Calculated properties

At the r2SCAN meta-GGA level, Sr2PdCuAl4 (space group Amm2) shows a DOS(EF) of 0.44 per eV per atom.
At the r2SCAN meta-GGA level, ScMgPt6 (space group P4/mmm) shows a DOS(EF) of 0.82 per eV per atom.
According to r2SCAN meta-GGA, CuAg8 (space group C2/m) has a DOS(EF) of 0.26 per eV per atom.
At the r2SCAN meta-GGA level, Sc3Mg3In2 (space group Pm) shows a DOS(EF) of 0.61 per eV per atom.
According to r²SCAN+rVV10, SrPdBi3 (space group Pmn21) has a DOS(EF) of 0.46 per eV per atom.
At the r2SCAN meta-GGA level, Cu2Au4ZnIn (space group R-3m) shows a DOS(EF) of 0.27 per eV per atom.
At the r2SCAN meta-GGA level, Y4CuAl (space group C2/c) shows a DOS(EF) of 0.86 per eV per atom.
According to r2SCAN meta-GGA, Cs5Cd2Tl11 (space group Amm2) has a DOS(EF) of 0.25 per eV per atom.
At the r²SCAN+U+rVV10 level, CuRuI6 (space group C2/m) shows a DOS(EF) of 0.73 per eV per atom.
At the r2SCAN meta-GGA level, SrAgSi (space group I-4m2) shows a DOS(EF) of 0.74 per eV per atom.
According to r2SCAN meta-GGA, CoNiZn2 (space group P4/mmm) has a DOS(EF) of 0.38 per eV per atom.
At the r2SCAN meta-GGA level, Zr5Bi3P (space group P63/mcm) shows a DOS(EF) of 0.74 per eV per atom.
According to r2SCAN meta-GGA, Ti2MnNi2Al5 (space group P4/mbm) has a DOS(EF) of 0.46 per eV per atom.
According to r2SCAN meta-GGA, MgRuCuGa (space group Pmmm) has a DOS(EF) of 0.33 per eV per atom.
According to r2SCAN meta-GGA, Ru3AuAl4 (space group Pmmm) has a DOS(EF) of 0.19 per eV per atom.
At the r2SCAN meta-GGA level, CaNiPdSi2 (space group I-4m2) shows a DOS(EF) of 0.53 per eV per atom.
At the r²SCAN+rVV10 level, Ca3Ce2UAs6 (space group C2/m) shows a DOS(EF) of 0.89 per eV per atom.
At the r2SCAN meta-GGA level, Ca3Pt9SiB2 (space group P-3m1) shows a DOS(EF) of 0.27 per eV per atom.
At the r2SCAN meta-GGA level, Ni4PdCu4 (space group I4/mmm) shows a DOS(EF) of 0.73 per eV per atom.
According to r2SCAN meta-GGA, Sc3GaS (space group Pnma) has a DOS(EF) of 0.51 per eV per atom.
According to r2SCAN meta-GGA, EuPt2Si2 (space group P4/nmm) has a DOS(EF) of 0.68 per eV per atom.
According to r2SCAN meta-GGA, TiCrIr2B2 (space group P-62m) has a DOS(EF) of 0.31 per eV per atom.
At the r2SCAN meta-GGA level, Mg2Pd5Zn5 (space group C2/m) shows a DOS(EF) of 0.27 per eV per atom.
At the r2SCAN meta-GGA level, NbFeRh14 (space group P4/mmm) shows a DOS(EF) of 1.08 per eV per atom.
At the r2SCAN meta-GGA level, CuZnF6 (space group P-31c) shows a DOS(EF) of 0.26 per eV per atom.
According to r2SCAN meta-GGA, LaIrGe3 (space group I4mm) has a DOS(EF) of 0.28 per eV per atom.
According to r2SCAN meta-GGA, LaHfIr2Zn (space group I-4m2) has a DOS(EF) of 0.49 per eV per atom.
At the r2SCAN meta-GGA level, Mn2Co2NiPtGa2 (space group P-4m2) shows a DOS(EF) of 0.26 per eV per atom.
According to r2SCAN meta-GGA, CuGa8 (space group I4/mmm) has a DOS(EF) of 0.30 per eV per atom.
According to r²SCAN+rVV10, Ca2GaBi2 (space group Cmc21) has a DOS(EF) of 0.14 per eV per atom.
At the r2SCAN meta-GGA level, Ba6PdPtAg2 (space group P21/c) shows a DOS(EF) of 0.61 per eV per atom.
According to r2SCAN meta-GGA, LaSc2MgAu4 (space group R-3m) has a DOS(EF) of 0.53 per eV per atom.